Simulation summary

When Ga2 Se1 Te2 (Cc) is calculated with r²SCAN+rVV10, the cell volume V is 590.0 Å³, the number of atoms in the cell is 20 and the volume per atom is 29.50 Å³.